{"formula": "orthorhombic AlReCl₈", "sg": "Cmcm, No. 63", "xc": "r2SCAN+rVV10", "volume of the conventional unit cell (40 atoms) [Å³]": 1031}
{"formula": "PbTe", "sg": "P63/mmc", "xc": "DFT (LDA)", "volume of the conventional unit cell (Z = 2) [Å³]": 159.0, "volume per atom [Å³]": 39.76}
{"formula": "cubic Zn₂SSe", "sg": "F4̄3m, No. 216", "xc": "PET-MAD-S 1.6 (machine-learned potential)", "volume of the conventional unit cell [Å³]": 1352, "number of atoms in the cell": 64}
{"formula": "cubic MoSBr", "sg": "F4̄3m, No. 216", "xc": "PET-OMat-S (machine-learned potential)", "volume of the conventional unit cell (Z = 16) [Å³]": 1031}
{"formula": "monoclinic KHfS₂F", "sg": "P2₁/m, No. 11", "xc": "DFT-r2SCAN", "volume of the conventional unit cell (Z = 2) [Å³]": 229.5}
{"formula": "monoclinic RbCdSbBr₂Cl₄", "sg": "C2, No. 5", "xc": "DFT-PBEsol", "volume of the conventional unit cell (18 atoms) [Å³]": 608.6}
{"formula": "cubic Ba₂ZrPtO₆", "sg": "Fm3̄m, No. 225", "xc": "DFT-r2SCAN", "volume of the conventional unit cell [Å³]": 553.6, "number of formula units Z": 4}
{"formula": "tetragonal MgCuGaSn₃As₆", "sg": "P4̄2m, No. 111", "xc": "r2SCAN+rVV10", "volume of the conventional unit cell (Z = 2) [Å³]": 609.6}
{"formula": "orthorhombic MgCdB₄", "sg": "Pmma, No. 51", "xc": "DFT-r2SCAN", "volume of the conventional unit cell [Å³]": 124.1, "number of formula units Z": 2}
{"formula": "tetragonal CaBi₂Se₄", "sg": "I4̄m2, No. 119", "xc": "r2SCAN+rVV10", "volume of the conventional unit cell (Z = 2) [Å³]": 402.2, "volume per atom [Å³]": 28.73}
{"formula": "monoclinic HfRuI₂Br₄", "sg": "C2/m, No. 12", "xc": "DFT (LDA)", "volume of the conventional unit cell (Z = 2) [Å³]": 461.1}
{"formula": "Sc2TiNbGe2", "sg": "P-4m2", "xc": "DFT-r2SCAN", "volume of the conventional unit cell [Å³]": 112.3, "number of atoms in the cell": 6, "volume per atom [Å³]": 18.71}
{"formula": "Fr3NaCd2F9", "sg": "P-3m1", "xc": "DFT-r2SCAN", "volume of the conventional unit cell (15 atoms) [Å³]": 275.4}
{"formula": "orthorhombic Al₃Ga₂P₅", "sg": "Imm2, No. 44", "xc": "MACE-MPA-0 (machine-learned potential)", "volume of the conventional unit cell (20 atoms) [Å³]": 415.8}
{"formula": "Ir4SiGe3", "sg": "Cm", "xc": "r2SCAN+rVV10", "volume of the conventional unit cell (16 atoms) [Å³]": 252.1}
{"formula": "CaAuSn", "sg": "F-43m", "xc": "DFT-r2SCAN", "volume of the conventional unit cell (Z = 4) [Å³]": 312.4}
{"formula": "FeIr5", "sg": "P2/m", "xc": "DFT-r2SCAN", "volume of the conventional unit cell [Å³]": 83.64, "number of formula units Z": 1}
{"formula": "orthorhombic InAl₄Sb₅", "sg": "Imm2, No. 44", "xc": "r2SCAN+rVV10", "volume of the conventional unit cell [Å³]": 604.0, "number of formula units Z": 2, "volume per atom [Å³]": 30.20}
{"formula": "LiCa2AsO", "sg": "P4/mmm", "xc": "DFT (LDA)", "volume of the conventional unit cell [Å³]": 84.71, "number of formula units Z": 1}
{"formula": "monoclinic Ga₄BAs₃Sb₂", "sg": "Cm, No. 8", "xc": "DFT-PBEsol", "volume of the conventional unit cell [Å³]": 454.7, "number of formula units Z": 2, "volume per atom [Å³]": 22.73}
{"formula": "rhombohedral CaReN₃", "sg": "R3c, No. 161", "xc": "DFT-r2SCAN", "volume of the conventional unit cell (hexagonal axes) [Å³]": 364.8, "number of atoms in the cell": 30}
{"formula": "monoclinic BiSbTe₃", "sg": "P2/m, No. 10", "xc": "r2SCAN+D3(BJ)", "volume of the conventional unit cell [Å³]": 339.1, "number of atoms in the cell": 10}
{"formula": "tetragonal Al₂SbAs", "sg": "P4̄m2, No. 115", "xc": "PET-OMAD-S (machine-learned potential)", "volume of the conventional unit cell [Å³]": 103.6, "number of formula units Z": 1}
{"formula": "orthorhombic MoN", "sg": "Pnma, No. 62", "xc": "DFT-r2SCAN", "volume of the conventional unit cell [Å³]": 80.84, "number of formula units Z": 4}
{"formula": "monoclinic Ta₂Nb₄CN₂", "sg": "C2, No. 5", "xc": "DFT-PBEsol", "volume of the conventional unit cell (Z = 2) [Å³]": 241.8}
{"formula": "lonsdaleite (C)", "sg": "P63/mmc", "xc": "DFT (LDA)", "volume of the conventional unit cell (4 atoms) [Å³]": 22.14, "volume per atom [Å³]": 5.534}
{"formula": "triclinic La₂FeTe₄", "sg": "P1̄, No. 2", "xc": "r2SCAN+rVV10", "volume of the conventional unit cell (28 atoms) [Å³]": 943.0, "volume per atom [Å³]": 33.68}
{"formula": "NiPdSe3", "sg": "P21/m", "xc": "DFT-r2SCAN", "volume of the conventional unit cell [Å³]": 206.2, "number of formula units Z": 2}
{"formula": "tetragonal Co₃Ni₅", "sg": "I4̄m2, No. 119", "xc": "DFT-PBEsol", "volume of the conventional unit cell (Z = 2) [Å³]": 166.4}
{"formula": "tetragonal Ba₂Pd", "sg": "I4₁/amd, No. 141", "xc": "DFT-PBEsol", "volume of the conventional unit cell (12 atoms) [Å³]": 511.3}
{"formula": "rhombohedral Zr₃N₂", "sg": "R3̄m, No. 166", "xc": "DFT-r2SCAN", "volume of the conventional unit cell (hexagonal axes, 15 atoms) [Å³]": 218.4}
{"formula": "monoclinic AlIn₂N₃", "sg": "Cc, No. 9", "xc": "PET-OMat-S (machine-learned potential)", "volume of the conventional unit cell [Å³]": 336.3, "number of formula units Z": 4, "volume per atom [Å³]": 14.01}